Simulation summary

PBEsol gives the Rh-Cu-Ag compound Rh$_{6}$CuAg$_{7}$ (Amm2) a unit cell volume (28 atoms) of 418.1 Å³ and a volume per atom of 14.93 Å³.

PBE gives Ge$_{3}$As$_{4}$ (Fd-3m) a unit cell volume (Z = 8) of 1293 Å³ and a volume per atom of 23.09 Å³.

HSE06 predicts that the tin tantalum oxide Sn$_{3}$Ta$_{4}$O$_{16}$ (I-43m) has a unit cell volume of 645.8 Å³, a number of formula units Z of 2 and a volume per atom of 14.04 Å³.

PBE gives rock-salt ZrN a unit cell volume of 98.11 Å³ and a number of atoms in the cell of 8.